First-principles data

C₁₄H₂₀O₅ (P2₁) by r²SCAN+rVV10 => mean atomic volume 7.9 Å3/atom
Sr₂MgZn₇ (P4̄m2) by r²SCAN => electron-phonon coupling parameter λ_ep 0.59, Σλ_ν/λ for the three lowest phonon branches (ν = 1–3) 34 %, T_c 1.4 K, superconducting Tc from anisotropic theory 1.4 K, superconducting transition temperature from the McMillan formula 1.6 K, Allen–Dynes T_c 1.7 K
Mn₂Co₂Pd₂GaAl (P4̄m2) by r²SCAN => R(450 nm) 41 %, R(550 nm) 53 %, R(633 nm) 51 %, R(650 nm) 49 %
ZnGa₁₂Al₇ (R3̄) by r²SCAN => interband contribution to ε_2 at 3 eV 6.9, interband contribution to ε_2 at 5 eV 1.5
Rb6PoO6 (R-3) by r²SCAN => ⟨q_Bader⟩(Rb) 0.81 e, ⟨q_Bader⟩(Po) 2.84 e, ⟨q_Bader⟩(O) -1.29 e
Rb2K3AtO6 (C2/m) by r²SCAN shifted to the HSE06 gap => index of refraction for a-polarized light (589 nm) 1.81, RI at 589 nm (along b) 1.82, refractive index n for 589 nm light polarised normal to (001) 1.83
Sc₂Au₂Ga (P4/mbm) by r²SCAN => magnitude of the Ga quadrupole coupling constant 18.4 MHz, Ga NQR frequency ν_NQR (highest line) 9.21 MHz
CuGa₃As₂Te₂ (P4̄m2) by r²SCAN => dE_g/dT due to thermal expansion at 300 K -0.13 meV/K, zero-point lattice expansion (ZPLE) contribution to the band gap ZPR -24 meV, thermal expansion contribution to the band gap renormalization at 300 K (including zero-point expansion) -47 meV
pseudowollastonite-type SrGeO3 (C2/c) by r²SCAN => LTC in the direction of easiest heat flow at 300 K from the phonon Boltzmann equation at the r2SCAN level 2.80 W/(m·K)
Mg₃SeS₂ (Immm), small electron polaron by r²SCAN (remark: no self-trapped carrier was found) => self-trapping energy E_ST 0.00 eV
Hf₃BN₂ (Immm) by r²SCAN => largest phonon frequency in the Brillouin zone 697 cm^-1, average phonon frequency ⟨ω⟩ 336 cm^-1, Debye temperature θ_D from the average phonon frequency 645 K, largest gap in the phonon spectrum 194 cm^-1, energy of zero-point lattice vibrations 62.6 meV atom⁻¹, heat capacity per unit mass at constant volume and 298 K 0.203 J g⁻¹ K⁻¹
a-Hf₀.₅₇Al₀.₄₃OxNy (N/(N+O) = 0.11) by r²SCAN+rVV10 (remark: a learned potential made the glass) => mass density ρ_m 7.170 g/cc, Young's modulus 153.842 GPa, mean coordination of the cations 5.468, mean bond length 2.002 Å, E_form -3.271 eV/atom
zinc blende gallium monophosphide, diffusion of interstitial Ga, ion charge: 3, path: the easiest by r²SCAN on a learned potential's paths => migration energy 0.97 eV
Li6PO5Cl (F-43m) by SOGGA => wavenumber of the lowest-lying optical phonon at the Brillouin zone centre (negative if imaginary) -102.4 cm^-1, mean electronic dielectric constant ε_∞ 2.788, orientationally averaged refractive index in the long-wavelength limit 1.670, Δn (n_e − n_o) 0.000
TaWS₂Se₂, 2D sheet by MS-PBEl => density of states N(E) averaged over approximately E_F ± 0.4 eV 0.441 states/eV per atom
Pt5GaBi (P4/mmm) by r²SCAN => Pt–Ga nearest-neighbor distance 2.74 Å, distance between nearest platinum atoms 2.74 Å, Pt–Bi nearest-neighbor distance 2.81 Å
TlOBr (Pmmn) by CAM-B3LYP => calculated direct gap E_g,dir 4.295 eV
La₄In₅ (P6₃/mcm) by r²SCAN => real part of the dielectric constant at a wavelength of 633 nm -9.7, imaginary permittivity ε″ at 633 nm 19
ZnTeF₆ (R3̄) by r²SCAN => ⟨q_Bader⟩(Zn) 1.56 e, ⟨q_Bader⟩(Te) 2.80 e, ⟨q_Bader⟩(F) -0.73 e
Li₃B₇O₁₂ (P1̄) by r²SCAN => highest longitudinal-optic (LO) polar mode frequency 1538 cm^-1
calcium thiocyanate (C2/c), substitutional Eu impurity at the Ca site (EuCa), in equilibrium with the host's decomposition products by r²SCAN with HSE06 band edges => formation energy for E_F in the middle of the band gap 0.03 eV
platinum(IV) selenide (R3̄m) by r²SCAN+rVV10 shifted to the HSE06 gap => n_∞ 4.16, electronic dielectric constant 17.3, index of refraction at 589 nm 4.37, static electronic birefringence 0.479, birefringence at 589 nm 1.588, direct optical absorption onset E_onset at 1 μm⁻¹ 1.10 eV
Co₂Ni₅Pd₂ (C2/m) by r²SCAN => mean atomic volume 11.7 Å3/atom
C₁₈H₂₆K₂N₂O₄S₄ (P1̄) by r²SCAN+rVV10 => effective DOS N_v (T = 300 K) 8.5e+20 per cm³, energy spacing of the two uppermost valence bands 0.09 eV
K2AsHF6 (P1) by r²SCAN => E_form -2.48 eV/atom
CeSn₃ (Pm3̄m), (100) surface, top layer half a plane of CeSn, then 2 Sn by r²SCAN => Ce surface-atom displacement along the outward normal, referenced to the slab center -0.39 Å, Sn surface-atom displacement along the outward normal, referenced to the slab center -0.25 Å
BaLa7Mg5Nb3O24 (P1) by r²SCAN => mean atomic volume 12.7 Å3/atom
powellite (calcium molybdenum oxide), Va(Ca) migration, ion charge: 2, path: the easiest by r²SCAN on a learned potential's paths => migration energy 1.97 eV
CuAuSb₄ (P2₁/c) by r²SCAN => E_form 0.02 eV/atom
C₁₄H₁₄N₁₂O₆Zn (P1̄), vacant N site (VN), lattice site 2i, frac. coords [0.0, 0.1, 0.24] by DD-RSH-CAM (remark: further charges may be stable) => trap level E_t − E_v (0/-) 3.90 eV, trap depth E_c − E_t (0/-) 1.94 eV
InGaN₂ (I4̄2d), conduction electrons by r²SCAN+SOC (remark: The undoped crystal's own electrons and holes change the coefficient by 10 μV/K or more up to 10¹⁸ per cm³ at 900 K, and the second set's often at heavier doping and lower temperature too. Those values hang on the gap, and on giving electrons and holes the same relaxation time. r2SCAN usually makes a gap too narrow. HSE06 gives these bands a gap of 1.50 eV) => maximum PF/τ at 300 K 1.1 ×10¹⁰ W/(m K² s), maximum PF/τ at 600 K 3.1 ×10¹⁰ W/(m K² s), maximum PF/τ at 900 K 5.8 ×10¹⁰ W/(m K² s)
Hf₃Zr₃FeSn₂ (P6̄2m) by r²SCAN => DOS at the Fermi level (SOC included) 0.76 per eV per atom